Computed values

Crystal & Space group & Case & Theory & Remark & Result \\
\hline
a-As35Sb31Se21Te13 & - & - & r²SCAN+rVV10 & a learned potential made the glass & harmonic lattice specific heat C_V at 500 K 0.253 J/g·K; harmonic lattice specific heat C_V at 600 K 0.254 J/g·K \\
C14H14BrNO & P-1, No. 2 & - & hybrid DFT (HSE06) & - & calculated band gap 2.73 eV \\
Sn2Cs4Br3Cl9 & Amm2, No. 38 & - & DFT (r2SCAN) & - & K_0 11 GPa \\
Sn2PdNiZr2 & Pm, No. 6 & - & DFT (r2SCAN) & - & mean atoms-in-molecules (AIM) charge on Zr 1.61 e; mean atoms-in-molecules (AIM) charge on Ni -1.12 e; mean atoms-in-molecules (AIM) charge on Pd -1.46 e; mean atoms-in-molecules (AIM) charge on Sn -0.32 e \\
UVSe3 & Pnma & - & DFT (r2SCAN) & - & band center ε_4p − E_VBM of occupied Se states -3.30 eV \\
orthorhombic CrVO4 & Cmcm & - & r²SCAN+U & - & specific heat c at T = 300 K 0.634 J/g·K \\
NbZr5C5 & C2/m, No. 12 & (1 0 0) slab, 14.7 Å thick film & DFT (r2SCAN) & - & ⟨d_NN⟩ 2.213 angstrom; distance between the top and bottom atomic planes of the slab 13.14 angstrom; shortest interatomic contact 2.108 angstrom \\
Bi8Pt3Co & P2/m, No. 10 & - & r²SCAN+rVV10 & - & formation enthalpy -0.16 eV/atom \\